DFT results

Zr2Cr3Si in Cmcm was studied in r2SCAN, where its stiffness coefficient c11 equals 236 GPa, its stiffness coefficient c12 equals 37.8 GPa, its stiffness coefficient c13 equals 56.1 GPa, its stiffness coefficient c22 equals 184 GPa, its stiffness coefficient c23 equals 57.6 GPa and its stiffness coefficient c33 equals 225 GPa. cubic ordered Mg0.5Zn0.5Y in Fm-3m was studied in PBEsol, where its elastic stiffness constant C44 equals 41.97 GPa, its polarization-averaged intraband plasma energy equals 2.954 eV, its ⟨ρλ⟩ (orientational average) equals 15.66 10⁻¹⁶ Ω m², its VRH Poisson's ratio equals 0.286, its longitudinal acoustic velocity (polycrystalline average) equals 4.331 km s⁻¹ and its polycrystalline transverse sound velocity equals 2.370 km s⁻¹. monoclinic CdCu2SeSnTe3 in Cm was studied in HSE06+SOC, where its thermopower S at 300 K (undoped, direction of third-highest electrical conductivity) equals -461 uV/K, its thermopower S at 600 K (undoped, direction of third-highest electrical conductivity) equals -261 uV/K and its thermopower S at 900 K (undoped, direction of third-highest electrical conductivity) equals -179 uV/K. Within r2SCAN shifted to the HSE06 gap+SOC, BaSbO2At in Cmcm is found to have an absorption threshold for vertical transitions at α = 1 μm⁻¹ of 3.21 eV, a calculated absorption threshold measured from the band-gap energy of 0.31 eV, an absorption threshold for vertical transitions at α = 10 μm⁻¹ of 4.03 eV, an absorption coefficient at 589 nm from direct transitions of 0.00 per μm and an ideal solar cell efficiency η (thickness L = 0.5 μm, direct absorption) of 2.5 %. Within r2SCAN+rVV10 with HSE06 band edges, a V_Se center in trigonal Bi4Se7Si in P-3m1 (2d (1/3, 2/3, z) with z = 0.66, growth limit where the defect's ΔH_f is lowest) (remark: By its imaginary polar vibration the perfect crystal would distort at 0 K, and these numbers are for the undistorted form) is found to have a defect formation energy at the valence band maximum (q = +2) of 0.38 eV and a defect formation energy at the valence band maximum (q = 0) of 1.08 eV. tetragonal O7Pa2Rb2Sr in I4/mmm was studied in r2SCAN, where its hull distance equals 33 meV per atom, its E_coh equals 6.26 eV per atom, its D_calc equals 6.27 g/cm^3 and its DFT+SOC formation energy equals -3.284 eV per atom. Within r2SCAN with HSE06 band edges, the ruthenium–indium arsenide (001) interface (remark: this method failed a lab check: a barrier's change between two contacts on one III–V crystal; this method failed a lab check: a barrier's change between two nitrides or other such compounds on Si or Ge) is found to have a Schottky barrier height for electrons of -0.328 eV and a Schottky barrier height for holes of 0.577 eV. A Ga_Au center in tetragonal Au2In3Sb in P-4m2 (on 1 of 8 sublattice sites) was studied in optB88-vdW, where its electronic DOS in a window of about ±0.4 eV centered on the Fermi energy equals 0.381 states/eV per atom. Within r2SCAN, tetragonal Al4Au3La2Ni in P-4m2 is found to have a mean atoms-in-molecules (AIM) basin volume for La of 22.0 Å³, a mean atoms-in-molecules (AIM) basin volume for Ni of 20.7 Å³, a mean atoms-in-molecules (AIM) basin volume for Au of 32.8 Å³ and a mean atoms-in-molecules (AIM) basin volume for Al of 9.4 Å³. Within PBEsol+SOC, half-Heusler NiSbZn is found to have an intraband plasma frequency Ω_p of 6.6 eV, a v_F,rms of 0.86 ×10⁶ m/s, a DOS at E_F summed over both spin channels of 0.37 per eV per atom, a total e–ph coupling constant of 0.31, an electron-phonon coupling parameter for transport of 0.30 and a phonon energy at which the cumulative transport electron-phonon coupling reaches half its total of 16 meV. Within HSE06+SOC, valence-band holes in tetragonal CdGe2Y2 in P4/mbm is found to have a largest ratio of power factor to scattering time at 600 K of 0.066 ×10¹⁰ W/(m K² s) and a largest ratio of power factor to scattering time at 900 K of 0.92 ×10¹⁰ W/(m K² s). Ca6RuO8 in Fm-3m was studied in r2SCAN, where its hull distance equals 10 meV per atom, its E_coh equals 5.60 eV per atom and its D_calc equals 3.72 g/cm^3. Within r2SCAN, orthorhombic MnNi6Zn5 in Cmmm is found to have a V_zz(Mn) of -1.14 ×10²¹ V/m², a η of the EFG at Mn of 0.03, a magnitude of the Mn quadrupole coupling constant of 9.09 MHz and a highest-frequency Mn NQR line of 2.73 MHz. tetragonal AlCa2Ni7P3 in I-4m2 was studied in r2SCAN, where its nickel 3d occupation number per atom equals 8.9, its Ni 3d-band center vs. E_F (occupied states) equals -2.03 eV, its aluminum 3p occupation number per atom equals 2.6, its Al 3p-band center vs. E_F (occupied states) equals -4.02 eV, its phosphorus 3p occupation number per atom equals 4.2 and its P 3p-band center vs. E_F (occupied states) equals -4.26 eV. hexagonal MoN2 (molybdenum dinitride) in P63/mmc (+1.6% [1-100] uniaxial strain) was studied in r2SCAN, where its average Poisson strain equals -0.341 %. monoclinic CrF8Sr2 in C2/m was studied in r2SCAN+U, where its conduction-band density-of-states effective mass equals 13 mₑ, its effective density of states in the conduction band at 300 K equals 1.2e+21 cm⁻³, its energy of the next same-spin conduction band above the lowest conduction band equals 2.69 eV, its energy offset to the CBM of the other spin channel equals 1.64 eV, its m_h equals 14 mₑ and its density of states effective mass of holes equals 9.9 mₑ. BaYCo4O7 in Cmc21 was studied in r2SCAN+U, where its barium 5p occupation number per atom equals 5.9, its DOS-weighted average of E − E_VBM over occupied Ba 5p states equals -12.19 eV, its yttrium 4d occupation number per atom equals 1.2, its DOS-weighted average of E − E_VBM over occupied Y 4d states equals -3.52 eV, its cobalt 3d occupation number per atom equals 7.1 and its DOS-weighted average of E − E_VBM over occupied Co 3d states equals -3.16 eV. triclinic O9P2Ti2 in P-1 was studied in r2SCAN, where its stiffness coefficient c44 equals 24.2 GPa, its stiffness coefficient c55 equals 42.1 GPa, its stiffness coefficient c66 equals 23.7 GPa, its stiffness coefficient c14 equals 2.8 GPa, its stiffness coefficient c15 equals 33.1 GPa and its stiffness coefficient c16 equals 10.0 GPa. The (100) surface of NaTlBi2 in P4/mmm was studied in r2SCAN, where its surface energy γ equals 0.28 J/m². tetragonal CuLi3N2Sr in I41md was studied in r2SCAN, where its magnitude of the Cu quadrupole coupling constant equals 47.1 MHz and its highest-frequency Cu NQR line equals 23.6 MHz. monoclinic CO5Sb2 in Cm was studied in r2SCAN+rVV10 and r2SCAN, where its vibrational frequency with the highest IR intensity equals 1341 cm^-1, its IR intensity of the most intense mode equals 2610 km/mol, its total infrared intensity equals 9077 km/mol and its highest infrared-active longitudinal optical mode frequency equals 1571 cm^-1. Within rev-vdW-DF2, SiCl4 in I-43m is found to have a minimum optical phonon frequency ω_min at the Γ point (imaginary modes negative) of 39.42 cm^-1. Within r2SCAN, α-nickel(II) sulfide is found to have a conduction-band density-of-states effective mass of 2.9 mₑ, an effective density of states in the conduction band at 300 K of 1.3e+20 cm⁻³, an energy of the next same-spin conduction band above the lowest conduction band of 0.12 eV, a m_h of 0.85 mₑ, a density of states effective mass of holes of 1.6 mₑ and a N_v at 300 K of 5e+19 cm⁻³. an orthorhombic CrMnV3(001) slab in Cmcm (4.0 Å slab) was studied in HSE06, where its electron work function equals 4.75 eV. Within r2SCAN, cubic LuNi4Sc in F-43m is found to have a density of states at the Fermi level of 0.59 per eV per atom. orthorhombic AgCo2F8Mg in Amm2 was studied in r2SCAN+U, where its mean atoms-in-molecules (AIM) basin volume for Ag equals 15.3 Å³, its mean atoms-in-molecules (AIM) basin volume for Mg equals 4.5 Å³, its mean atoms-in-molecules (AIM) basin volume for Co equals 9.3 Å³ and its mean atoms-in-molecules (AIM) basin volume for F equals 13.5 Å³. Within PBEsol, the (100) surface of In3Ga2As5 in C2 (14.0 Å film) is found to have a surface ionisation energy of 4.58 eV. Within r2SCAN+SOC, RbNaWS4 in P21/m is found to have a r2SCAN-calculated gap including spin-orbit effects of 2.04 eV. Within HSE06+SOC, conduction electrons in tetragonal Bi2ClLuO4 in P4/mmm is found to have a largest ratio of power factor to scattering time at 300 K of 2.4 ×10¹⁰ W/(m K² s), a largest ratio of power factor to scattering time at 600 K of 6.5 ×10¹⁰ W/(m K² s) and a largest ratio of power factor to scattering time at 900 K of 12 ×10¹⁰ W/(m K² s). monoclinic Ba2O9V3 in P21 was studied in r2SCAN+U, where its stiffness coefficient c44 equals 33.4 GPa, its stiffness coefficient c55 equals 34.8 GPa, its stiffness coefficient c66 equals 37.2 GPa, its stiffness coefficient c15 equals -0.6 GPa, its stiffness coefficient c25 equals -2.5 GPa and its stiffness coefficient c35 equals -3.3 GPa. MgCdS2 in P1 was studied in r2SCAN, where its hull distance equals 76 meV per atom, its E_coh equals 3.34 eV per atom and its D_calc equals 3.57 g/cm^3. amorphous Te0.369Se0.341Ge0.16Sb0.13 was studied in a learned potential, where its mass density ρ_m equals 4.988 g/cm^3, its total atomic number density equals 29.602 atoms/nm³ and its average coordination equals 2.557.